Q: What does r²SCAN give for La7Pd17P12 (space group C2/m)?
A: The N(EF) is 0.47 per eV per atom.

Q: What does r²SCAN give for CoZnSb (space group Pnma)?
A: The N(EF) is 0.60 per eV per atom.

Q: What does r²SCAN give for Ba5IrAg2 (space group C2/c)?
A: The N(EF) is 0.56 per eV per atom.

Task: estimate the r²SCAN result for La3Mg3Ir2Pt (space group P-62m).
Answer: N(EF) 0.48 per eV per atom

Q: What does r²SCAN give for Heusler Ru2TaGa?
A: The N(EF) is 0.016 per eV per atom.

Q: What does r²SCAN give for Ca2Au3InAl4 (space group P-4m2)?
A: The N(EF) is 0.41 per eV per atom.

Task: estimate the r2SCAN+rVV10 result for Cu2InTe2S (space group Cc).
Answer: N(EF) 0.49 per eV per atom

Q: What does r2SCAN+rVV10 give for Sr3Pd4Sb4 (space group Pmmm)?
A: The N(EF) is 0.29 per eV per atom.

Q: What does r²SCAN give for Ti5Co6Ga (space group Immm)?
A: The N(EF) is 0.41 per eV per atom.

Task: estimate the r²SCAN result for Pt2MnIn (space group Pmmn).
Answer: N(EF) 0.25 per eV per atom

Task: estimate the r²SCAN result for SrPt5Ga3 (space group Cmcm).
Answer: N(EF) 0.34 per eV per atom

Task: estimate the r²SCAN result for Fe6NiGe6 (space group Immm).
Answer: N(EF) 0.45 per eV per atom